r2SCAN meta-GGA predicts that half-Heusler ZrPtSn has a vibrational entropy (50 K) of 9.9 J/(mol K), a vibrational entropy (100 K) of 35.7 J/(mol K), a vibrational entropy (200 K) of 77.7 J/(mol K), a vibrational entropy (298 K) of 105.6 J/(mol K), a vibrational entropy (600 K) of 156.6 J/(mol K) and a vibrational entropy (1000 K) of 194.4 J/(mol K). r²SCAN+U predicts that SrCaCoF₇ (space group No. 62) has a vibrational entropy (50 K) of 22 J/(mol K), a vibrational entropy (100 K) of 75 J/(mol K), a vibrational entropy (200 K) of 178 J/(mol K), a vibrational entropy (298 K) of 259 J/(mol K), a vibrational entropy (600 K) of 419 J/(mol K) and a vibrational entropy (1000 K) of 544 J/(mol K). r2SCAN meta-GGA predicts that Ba₂SrO₃ (space group No. 71) has a vibrational entropy (50 K) of 22.8 J/(mol K), a vibrational entropy (100 K) of 69.6 J/(mol K), a vibrational entropy (200 K) of 147.0 J/(mol K), a vibrational entropy (298 K) of 200.4 J/(mol K), a vibrational entropy (600 K) of 301.2 J/(mol K) and a vibrational entropy (1000 K) of 376.8 J/(mol K). r2SCAN meta-GGA gives MgAlCrS₄ (space group No. 74) a vibrational entropy (50 K) of 7.0 J/(mol K), a vibrational entropy (100 K) of 33.6 J/(mol K), a vibrational entropy (200 K) of 102.2 J/(mol K), a vibrational entropy (298 K) of 158.9 J/(mol K), a vibrational entropy (600 K) of 271.6 J/(mol K) and a vibrational entropy (1000 K) of 358.4 J/(mol K). r2SCAN meta-GGA predicts that Y₂Ir₂O₇ (space group No. 227) has a vibrational entropy (50 K) of 12 J/(mol K), a vibrational entropy (100 K) of 51 J/(mol K), a vibrational entropy (200 K) of 136 J/(mol K), a vibrational entropy (298 K) of 211 J/(mol K), a vibrational entropy (600 K) of 376 J/(mol K) and a vibrational entropy (1000 K) of 509 J/(mol K). r²SCAN+rVV10 gives Sr3BiN (space group Pm-3m) a vibrational entropy (50 K) of 34.0 J/(mol K), a vibrational entropy (100 K) of 84.5 J/(mol K), a vibrational entropy (200 K) of 154.5 J/(mol K), a vibrational entropy (298 K) of 200.0 J/(mol K), a vibrational entropy (600 K) of 284.5 J/(mol K) and a vibrational entropy (1000 K) of 348.0 J/(mol K). r2SCAN meta-GGA predicts that Sr2YAg5S6 (space group C2/m) has a vibrational entropy (50 K) of 95 J/(mol K), a vibrational entropy (100 K) of 228 J/(mol K), a vibrational entropy (200 K) of 423 J/(mol K), a vibrational entropy (298 K) of 552 J/(mol K), a vibrational entropy (600 K) of 788 J/(mol K) and a vibrational entropy (1000 K) of 966 J/(mol K). r2SCAN meta-GGA gives Zn₂TiO₄ (space group No. 95) a vibrational entropy (50 K) of 8.4 J/(mol K), a vibrational entropy (100 K) of 33.6 J/(mol K), a vibrational entropy (200 K) of 90.3 J/(mol K), a vibrational entropy (298 K) of 139.3 J/(mol K), a vibrational entropy (600 K) of 245.7 J/(mol K) and a vibrational entropy (1000 K) of 331.1 J/(mol K). Experiment gives it a standard entropy of 144.8 J/(mol K) (tetragonal, 298 K). r²SCAN+rVV10 gives BaAu2SnS4 (space group I222) a vibrational entropy (50 K) of 65.6 J/(mol K), a vibrational entropy (100 K) of 138.4 J/(mol K), a vibrational entropy (200 K) of 242.4 J/(mol K), a vibrational entropy (298 K) of 313.6 J/(mol K), a vibrational entropy (600 K) of 448.0 J/(mol K) and a vibrational entropy (1000 K) of 548.0 J/(mol K). r2SCAN meta-GGA gives LaCuO₂ (space group No. 194) a vibrational entropy (50 K) of 13.2 J/(mol K), a vibrational entropy (100 K) of 37.6 J/(mol K), a vibrational entropy (200 K) of 79.2 J/(mol K), a vibrational entropy (298 K) of 110.4 J/(mol K), a vibrational entropy (600 K) of 173.6 J/(mol K) and a vibrational entropy (1000 K) of 223.2 J/(mol K). r2SCAN meta-GGA gives CuMgP₂O₇ (space group No. 2) a vibrational entropy (50 K) of 9 J/(mol K), a vibrational entropy (100 K) of 37 J/(mol K), a vibrational entropy (200 K) of 107 J/(mol K), a vibrational entropy (298 K) of 169 J/(mol K), a vibrational entropy (600 K) of 315 J/(mol K) and a vibrational entropy (1000 K) of 442 J/(mol K). r²SCAN+U gives olivine-type LiFeAsO₄ a vibrational entropy (50 K) of 7.0 J/(mol K), a vibrational entropy (100 K) of 31.5 J/(mol K), a vibrational entropy (200 K) of 86.8 J/(mol K), a vibrational entropy (298 K) of 133.7 J/(mol K), a vibrational entropy (600 K) of 236.6 J/(mol K) and a vibrational entropy (1000 K) of 321.3 J/(mol K).